* CoNa4PoO6 in P2/c: r²SCAN+U onset of opposite-spin states below the top of the valence band 0.02 eV, opposite-spin conduction band edge above the CBM 0.14 eV
* AuBa5O in C2/c: r2SCAN nearest-neighbour Ba–O distance 2.50 Å, nearest-neighbour Ba–Au distance 3.20 Å
* In4ZnAu3Sr2 in P-4m2: r2SCAN Sr-4d N(EF) per eV per Sr atom 0.51, Au-5d N(EF) per eV per Au atom 0.092, Zn-3d N(EF) per eV per Zn atom 0.011, In-5s N(EF) per eV per In atom 0.055, In-5p N(EF) per eV per In atom 0.59
* Pbcn CaNb2O6 (100)/I-42d CuBSe2 (101) junction: r²SCAN+rVV10 with HSE06 band edges VBO (CaNb2O6 relative to CuBSe2) -2.95 eV, CBO (CaNb2O6 relative to CuBSe2) -0.0128 eV
* LiGe2N3 in Cmc21: r2SCAN average Bader volume per Li atom 3.2 Å³, average Bader volume per Ge atom 8.7 Å³, average Bader volume per N atom 15.3 Å³
* ZrGeAs in Pnma: r2SCAN ΔHf -0.77 eV/atom
* GaInAsSb in P-4m2: r2SCAN wavenumber of the lowest-lying optical phonon at the Brillouin zone centre (negative if imaginary) 44.22 cm-1
* Pa-3 PdSb2(100) on I4/mmm K2UO4(001): r²SCAN+rVV10 with HSE06 band edges (remark: this method failed a lab check: a barrier's change between two metals on one substrate) electron barrier height 2.39 eV, hole barrier height 0.89 eV
* K2C4O2S2·2H2O in P21/c: r²SCAN+rVV10 average Bader volume per K atom 20.1 Å³, average Bader volume per H atom 2.6 Å³, average Bader volume per C atom 9.0 Å³, average Bader volume per O atom 18.7 Å³, average Bader volume per S atom 31.1 Å³
* Ga3Zn3Pd2Ir in P-62m: r2SCAN unscreened Drude plasma frequency ħω_p 4.80 eV, unscreened plasma energy (minimum over polarisation directions) 4.14 eV, lowest plasmon frequency 17.02 eV, plasmonic figure of merit −ε′/ε″ at 633 nm 0.28, solar-weighted absorptance of an optically thick sample 35 %, daylight transmittance of a 10 nm film 24 %
* Im-3m K (110) grown on P63/mmc V2AlC (0001), coincidence cell 2: r²SCAN+rVV10 work of separation (WoS) 1.10 J/m2, shortest nearest-neighbour distance across the interface 3.18 Å, work function of K minus that of V2AlC -2.48 eV
* MoNpCa2O6 in P21/c: r²SCAN+U ΔHf -3.09 eV/atom
* stannite Cu2CdSnS4 in I-42m, Sn on Cu's site: r²SCAN with HSE06 band edges (remark: further charges may be stable) ZPL (e⁻ capture at q = +2) 0.84 eV, reorganization energy for electron capture by the q = +2 defect 0.36 eV, mean phonon energy Eph for capture of an electron by the +2 charge state 30 meV, lower-bound Huang-Rhys factor for capture of an electron by the defect with charge +2 12.1, classical barrier height Eb for radiationless electron capture at defect charge +2 0.15 eV, PL peak position for radiative electron capture by the +2 charge state 0.47 eV
* Nb2V4Sn3C3 in C2/c: r2SCAN cell volume per atom 14.4 Å3/atom
* Rb2HI in R-3m: r²SCAN+rVV10 shifted to the HSE06 gap refractive index in the long-wavelength limit 1.68, electronic part of the relative permittivity (εel) 2.82, refractive index at 589 nm 1.72, birefringence Δn at long wavelengths 0.023, birefringence value (Δn) at λ = 589 nm 0.026, Abbe number 23
* MgSrBaAsP in Cmc21, calculated at 300 K: r²SCAN+rVV10 heat-carrier mean free path (median) 39 nm, median group velocity vg of the heat carriers 2.2 km s⁻¹, median lifetime of heat-carrying phonons 16 ps